Calculated properties

| formula | space group | theory | result |
|---|---|---|---|
| Ge2SSe3 | P-1 | r²SCAN+D3(BJ) | conventional cell volume 270.0 Å³; number of atoms in the cell 12 |
| TaN | P-62m | DFT (PBEsol) | unit cell volume 67.47 Å³; number of formula units Z 3 |